When silicon incorporated on the aluminum sublattice paired with zirconium incorporated on the aluminum sublattice in α-aluminum(III) oxide is calculated with HSE (remark: some electrons of Si_Al–Zr_Al(-3) may be the host's own), the (3-/2-) charge transition level above the VBM is 7.68 eV and the (3-/2-) charge transition level below the CBM is 0.43 eV. When oxygen incorporated on the phosphorus sublattice in ordered InAs0.5P0.5 (#115) is calculated with r²SCAN+rVV10 with HSE06 band edges, the (0/+) charge transition level above the VBM is 0.80 eV and the (0/+) charge transition level below the CBM is 0.08 eV. We ran DD-RSH-CAM on H vacancy in Cs4Mg3H10 (Cmce) (site 8f at 0 0.26 0.35) and found that its (0/+) charge transition level above the VBM is 3.60 eV, its (0/+) charge transition level below the CBM is 2.05 eV, its (-/0) charge transition level above the VBM is 4.76 eV and its (-/0) charge transition level below the CBM is 0.89 eV. When a gallium monovacancy in indium gallium zinc oxide (#10) (alloy in an ordered configuration) is calculated with PBE0 (remark: the host may rearrange around v_Ga(0); v_Ga can rearrange into a lower defect), the (3-/0) charge transition level above the VBM is 2.03 eV. We ran HSE on a native fluorine interstitial in Ba3NF3 (#11) (remark: further charges may be stable) and found that its (-/0) charge transition level above the VBM is 0.53 eV and its (-/0) charge transition level below the CBM is 1.75 eV. We ran HSE on aluminum incorporated on the magnesium sublattice in ordered Mg0.5Hg0.25Cd0.25S (#121) and found that its (0/+) charge transition level above the VBM is 2.55 eV and its (0/+) charge transition level below the CBM is 0.04 eV. When Ca vacancy in CaHfTi2O7 (P-1) (site 2i at 0.0 0.25 0.01) is calculated with HSE, the (2+/4+) charge transition level above the VBM is 0.46 eV, the (2+/4+) charge transition level below the CBM is 4.17 eV, the (+/2+) charge transition level above the VBM is 1.20 eV and the (+/2+) charge transition level below the CBM is 3.43 eV. When nitrogen incorporated on the oxygen sublattice in barium calcium tungsten oxide (#87) (4e Wyckoff site, (x, y, z) = (0, 0, 0.27)) is calculated with DD-RSH-CAM (remark: further charges may be stable), the (2+/3+) charge transition level above the VBM is 1.64 eV, the (2+/3+) charge transition level below the CBM is 3.94 eV, the (+/2+) charge transition level above the VBM is 2.67 eV, the (+/2+) charge transition level below the CBM is 2.91 eV, the (-/+) charge transition level above the VBM is 2.83 eV and the (-/+) charge transition level below the CBM is 2.75 eV.